Fm-3m LaSb(100) on P-4m2 HgCdTe2(001) [zincblende (100)] by r2SCAN+rVV10 -> closest atomic contact across the interface 3.16 Å, interface dipole potential -0.75 eV
bcc Cs(110)/cubic La$_{2}$Hf$_{2}$O$_{7}$(110) interface by r2SCAN+rVV10 -> closest atomic contact across the interface 2.84 Å, interface dipole potential 0.375 eV
cubic SrF$_{2}$(110)/SiO$_{2}$(100) (P4$_{1}$2$_{1}$2) interface, lattice match 2 by r2SCAN+rVV10 -> closest atomic contact across the interface 1.61 Å
monoclinic NbTe$_{2}$(20$\bar{1}$)/hexagonal CdS(11$\bar{2}$0) interface by r2SCAN+rVV10 -> closest atomic contact across the interface 3.27 Å, interface dipole potential -0.397 eV
body-centered tetragonal In(001)/monoclinic AsS$_{2}$(100) interface by r2SCAN+rVV10 -> closest atomic contact across the interface 2.59 Å, interface dipole potential -0.33 eV
hexagonal Ti(0001)/GaSe(0001) (P6$_{3}$/mmc) interface, lattice match 2 by r2SCAN+rVV10 -> closest atomic contact across the interface 2.45 Å, interface dipole potential -0.268 eV
Fm-3m Au(111) on Pnma GeS(001), fit 4 by r2SCAN+rVV10 -> closest atomic contact across the interface 2.46 Å, interface dipole potential 0.734 eV
cubic TiN(100)/rhombohedral Bi$_{2}$Te$_{2}$S(0001) interface by r2SCAN+rVV10 -> closest atomic contact across the interface 3.11 Å, interface dipole potential -1.17 eV
fcc Ag(111)/orthorhombic Sr$_{2}$Sn(100) interface by r2SCAN+rVV10 -> closest atomic contact across the interface 2.78 Å, interface dipole potential 2.45 eV
hexagonal VB$_{2}$(10$\bar{1}$1)/cubic PbTe(111) interface by r2SCAN+rVV10 -> closest atomic contact across the interface 2.79 Å
cubic SrTiO$_{3}$(110)/cubic SiC$_{2}$N$_{4}$(110) interface by r2SCAN+rVV10 -> closest atomic contact across the interface 1.61 Å, interface dipole potential -0.17 eV
monoclinic CuAl(001)/trigonal Ge$_{2}$Sb$_{2}$Te$_{5}$(0001) interface by r2SCAN+rVV10 -> closest atomic contact across the interface 2.54 Å, interface dipole potential 0.00193 eV